Computed values

With Boltzmann equation in r2SCAN, we obtain for Ga4 K3 Na1 O8 in Pca21 (temperature: 300) a mean width of the phonons, as a share of their frequency, in r2SCAN at 300 K of 5.7 %.